Computed values

CaGaAlSe4 [P4/nbm] was studied in HSE06, where its calculated direct gap Eg^dir equals 3.44 eV.
Within HSE06, monoclinic Br2CeCs2I4 [C2/m, #12] is found to have a calculated direct gap Eg^dir of 1.98 eV, a calculated Eg (with SOC) of 1.60 eV and a calculated Eg^dir (with SOC) of 1.78 eV.